Simulation summary

When magnesium zirconium antimonide (MgZrSb) [P4/nmm] is calculated with PBEsol, the lowest ω_opt(Γ) (< 0 if imaginary) is 92.55 1/cm, the basal-plane resistivity due to electron-phonon scattering at 300 K is 7.916 uOhm cm, the c-axis resistivity due to electron-phonon scattering at 300 K is 220.0 uOhm cm, the electron-phonon coupling constant λ is 0.088 and the conduction-electron mean free path at 300 K is 28.78 nm.
When the (100) surface of CsAlSe2 [C2/c] (10.6 Å film) is calculated with PBEsol, the CBM depth below vacuum is 2.5 eV.